Simulation summary

formula	space group	system	functional	remark	result
Y2Cu2O5	Pna21	temperature: 300	Boltzmann equation in PET-OMat, on a structure that the potential relaxed and DFT didn't	without scattering by spins	mean LTC at 300 K (phonon Boltzmann equation, machine-learned force field) 6.57 W/m·K; directionally averaged lattice thermal conductivity κ_L of the isotopically pure crystal at 300 K from the phonon BTE with an ML potential 6.61 W/m·K
BaAg2GeSe3S	P1	-	r²SCAN+SOC	The undoped crystal's own electrons and holes change the coefficient by 10 μV/K or more up to 10¹⁹ per cm³ at 900 K, and the second set's often at heavier doping and lower temperature too. Those values hang on the gap, and on giving electrons and holes the same relaxation time. r2SCAN usually makes a gap too narrow. HSE06 gives these bands a gap of 1.13 eV	undoped electrical conductivity over relaxation time along the third principal axis at 300 K 8.1e-06 ×10¹⁸ per Ω m s; undoped electrical conductivity over relaxation time along the third principal axis at 600 K 0.0075 ×10¹⁸ per Ω m s; undoped electrical conductivity over relaxation time along the third principal axis at 900 K 0.094 ×10¹⁸ per Ω m s
Mg4Zr13O30	No. 2	temperature: 300	HSE06	-	κ_L along the highest-κ_L direction (BTE, HSE06, 300 K) 2.01 W/m·K; directionally averaged lattice thermal conductivity κ_L of the isotopically pure crystal at 300 K from the HSE06 phonon BTE 1.72 W/m·K; Γ_4ph/Γ_total of heat-carrying modes (300 K, BTE, HSE06) 17.9 %; phonon mean free path at which the normalized cumulative κ_L reaches 0.5 (BTE with HSE06, T = 300 K) 4.6 nm; phonon thermal conductivity along a at 300 K from the BTE with HSE06 force constants 1.76 W/m·K; HSE06-BTE κ_l ∥ b at 300 K 1.87 W/m·K
Ca2RhGeSn	No. 12	neutral Rh monovacancy, 30-atom cell	HSE06	-	electronic DOS in a window of about ±0.4 eV centered on the Fermi energy 0.370 states/eV per atom
Ba2MoN3	No. 2	-	r²SCAN	-	B/G ratio 2.44; longitudinal wave velocity 4.55 km/s; transverse speed of sound 2.34 km/s; mean sound velocity v_m 2.62 km/s; Debye temperature (Θ_D) 290 K; theoretical minimum κ_L 0.71 W/m·K
cubic C (111) on a trigonal CaI2 (0001) substrate	-	-	r²SCAN+rVV10	-	shortest distance across the interface 3.18 Å
Pd2In3	No. 164	+2% uniaxial strain along [11-20]	r²SCAN	-	density 9.202 g/cm^3; mean distance to the closest neighbouring atom 2.745 Å; minimum first-shell distance around In 2.745 Å; longest center-to-vertex distance in the In coordination polyhedron 3.317 Å; mean ε_trans -0.633 %
Au2Al	No. 62	-	r²SCAN	-	electronic DOS in a window of about ±0.4 eV centered on the Fermi energy 0.210 states/eV per atom
PtSnS2Te2	No. 156	-	optPBE-vdW	-	softest optical mode frequency at q = 0 (negative if unstable) 22.32 cm^-1
Fr2HgPoS	No. 11	-	r²SCAN+rVV10	-	n(Hg 5d) per atom summed over filled states 9.9; barycentre of the filled part of the Hg 5d band referenced to the valence band edge E_v -6.66 eV; n(Po 6p) per atom summed over filled states 4.9; barycentre of the filled part of the Po 6p band referenced to the valence band edge E_v -1.31 eV; n(S 3p) per atom summed over filled states 5.2; barycentre of the filled part of the S 3p band referenced to the valence band edge E_v -1.11 eV
Pb2Ti3O8	C2/m	O migration by the vacancy mechanism, charge: -2, path: the easiest	r²SCAN+rVV10 on a learned potential's paths	-	migration barrier 0.79 eV
MgNiTi2O6	No. 146	at 300 K	r²SCAN+U	-	median mean free path (MFP) of heat-conducting phonons 63 nm; median v_g (heat carriers) 4.4 km/s; κ-weighted median phonon relaxation time 10 ps
Mn3Fe2Ni2	No. 44	at 10 GPa	MACE-MPA-0 (machine-learned potential)	-	V/N 10.6 Å3/atom
FrRbTiSe3	C2/m	-	r²SCAN+rVV10	-	principal component of the electric field gradient at the titanium site 4.63 ×10²¹ V/m²; η_Q(Ti) 0.27; absolute value of eQV_zz/h at the titanium nucleus 27.7 MHz; highest Ti NQR frequency 5.89 MHz
TiPdZn6	No. 38	-	r²SCAN	-	Fermi-level density of states 0.33 per eV per atom
triclinic La2W2O9	-	at 300 K	r²SCAN	-	upper cut-off frequency enclosing 50% of the integrated spectral thermal conductivity κ(ω) for 100 nm grains 57 cm^-1; upper cut-off frequency enclosing 90% of the integrated spectral thermal conductivity κ(ω) for 100 nm grains 336 cm^-1
RbTiVS4	Cm	-	r²SCAN	-	spacing between the uppermost valence band and the next one of like spin 0.02 eV
C10H14Cl2N4OZn	No. 2	-	HSE06	-	theoretical energy band gap 4.76 eV
Na3As-type trilithium phosphide	-	at 300 K	r²SCAN	-	lattice thermal conductivity along the a axis 3.7 W/m·K; κ_L,b 3.7 W/m·K; κ_L along c 3.4 W/m·K
CaY2F8	No. 8	-	r²SCAN	-	shear modulus G 39.3 GPa; modulus of elasticity in tension 101 GPa; transverse contraction ratio 0.29; density 4.35 g/cm^3; K 77.4 GPa; universal anisotropy index (5G_V/G_R + K_V/K_R − 6) 0.99
Ho5NiSb2	No. 62	-	r²SCAN+rVV10	-	total m_s (with SOC, excl. 4f) 0.82 μB per formula unit
LaNi2In	No. 51	-	vdW-DF3-opt1	-	theoretical energy band gap 0.00 eV
ordered TaNiAl0.5In0.5	No. 115	-	r²SCAN	-	E_f -0.23 eV/atom
Zr2TaNb6Pb	P4/mmm	-	r²SCAN	-	density 9.59 g/cm^3; decomposition energy (negative if stable) 80 meV/atom; E_coh 6.07 eV/atom; electronic density of states at the Fermi level N(E_F) 1.11 per eV per atom